formula, symmetry, theory, result
Nb2ZnC, "P6_3/mmc, No. 194", r2SCAN, Nb 4d partial density of states at the Fermi level per eV per Nb atom 0.52; Zn 3d partial density of states at the Fermi level per eV per Zn atom 0.009; C 2p partial density of states at the Fermi level per eV per C atom 0.031
La6SnS5, "C2/m, No. 12", r2SCAN+rVV10, La 5d partial density of states at the Fermi level per eV per La atom 0.60; La 4f partial density of states at the Fermi level per eV per La atom 0.13; Sn 5s partial density of states at the Fermi level per eV per Sn atom 0.001; Sn 5p partial density of states at the Fermi level per eV per Sn atom 0.24; S 3p partial density of states at the Fermi level per eV per S atom 0.052
Ca2YAl, "P4mm, No. 99", r2SCAN, Ca 3d partial density of states at the Fermi level per eV per Ca atom 0.44; Y 4d partial density of states at the Fermi level per eV per Y atom 0.97; Al 3p partial density of states at the Fermi level per eV per Al atom 0.29
Pt9Ag3B5, "P-62m, No. 189", r2SCAN, Pt 5d partial density of states at the Fermi level per eV per Pt atom 0.21; Ag 4d partial density of states at the Fermi level per eV per Ag atom 0.055; B 2p partial density of states at the Fermi level per eV per B atom 0.18
CaNiIn, Pnma, r2SCAN, Ca 3d partial density of states at the Fermi level per eV per Ca atom 0.30; Ni 3d partial density of states at the Fermi level per eV per Ni atom 0.56; In 5s partial density of states at the Fermi level per eV per In atom 0.051; In 5p partial density of states at the Fermi level per eV per In atom 0.58
SrCaAgTe3, "Cmcm, No. 63", r2SCAN+rVV10, Ag 4d partial density of states at the Fermi level per eV per Ag atom 0.26; Sr 4d partial density of states at the Fermi level per eV per Sr atom 0.13; Ca 3d partial density of states at the Fermi level per eV per Ca atom 0.15; Te 5s partial density of states at the Fermi level per eV per Te atom 0.006; Te 5p partial density of states at the Fermi level per eV per Te atom 0.86
TaVCo2, P4/mmm, r2SCAN, Ta 5d partial density of states at the Fermi level per eV per Ta atom 0.56; V 3d partial density of states at the Fermi level per eV per V atom 0.70; Co 3d partial density of states at the Fermi level per eV per Co atom 0.17
Y2ZnBi4, "P-4m2, No. 115", r2SCAN+rVV10, Y 4d partial density of states at the Fermi level per eV per Y atom 0.22; Zn 3d partial density of states at the Fermi level per eV per Zn atom 0.006; Bi 6s partial density of states at the Fermi level per eV per Bi atom 0.022; Bi 6p partial density of states at the Fermi level per eV per Bi atom 0.29
TbIr2Si2, "P4/nmm, No. 129", r2SCAN, Tb 5d partial density of states at the Fermi level per eV per Tb atom 0.63; Ir 5d partial density of states at the Fermi level per eV per Ir atom 0.35; Si 3p partial density of states at the Fermi level per eV per Si atom 0.31
TiMnRh4Zn2, "P4/mmm, No. 123", r2SCAN, Ti 3d partial density of states at the Fermi level per eV per Ti atom 0.31; Mn 3d partial density of states at the Fermi level per eV per Mn atom 0.40; Rh 4d partial density of states at the Fermi level per eV per Rh atom 0.59; Zn 3d partial density of states at the Fermi level per eV per Zn atom 0.010
Sr8PdPtAu2, P2/m, r2SCAN, Sr 4d partial density of states at the Fermi level per eV per Sr atom 0.43; Pd 4d partial density of states at the Fermi level per eV per Pd atom 0.037; Pt 5d partial density of states at the Fermi level per eV per Pt atom 0.045; Au 5d partial density of states at the Fermi level per eV per Au atom 0.017
Ag2Au6Zn3, "C2/m, No. 12", r2SCAN, Ag 4d partial density of states at the Fermi level per eV per Ag atom 0.043; Au 5d partial density of states at the Fermi level per eV per Au atom 0.059; Zn 3d partial density of states at the Fermi level per eV per Zn atom 0.005
Sc3Rh2Ge3, "Cmcm, No. 63", r2SCAN, Sc 3d partial density of states at the Fermi level per eV per Sc atom 0.53; Rh 4d partial density of states at the Fermi level per eV per Rh atom 0.53; Ge 4s partial density of states at the Fermi level per eV per Ge atom 0.013; Ge 4p partial density of states at the Fermi level per eV per Ge atom 0.27
NiPd4Pt, "C2/m, No. 12", r2SCAN, Ni 3d partial density of states at the Fermi level per eV per Ni atom 0.66; Pd 4d partial density of states at the Fermi level per eV per Pd atom 0.97; Pt 5d partial density of states at the Fermi level per eV per Pt atom 1.02
La2YMg, "P4mm, No. 99", r2SCAN, La 5d partial density of states at the Fermi level per eV per La atom 0.91; La 4f partial density of states at the Fermi level per eV per La atom 0.098; Y 4d partial density of states at the Fermi level per eV per Y atom 0.88
AgAu5Al4, Immm, r2SCAN, Ag 4d partial density of states at the Fermi level per eV per Ag atom 0.042; Au 5d partial density of states at the Fermi level per eV per Au atom 0.070; Al 3p partial density of states at the Fermi level per eV per Al atom 0.38